compound, symmetry, method, result
orthorhombic CdInCrS4, Imma, r²SCAN, lowest optical vibration 65 cm⁻¹
rhombohedral SrBi2Te4, R-3m, r²SCAN+rVV10, "lowest optical vibration 27 cm⁻¹; highest vibration at Γ, with the longitudinal shift 169 cm⁻¹"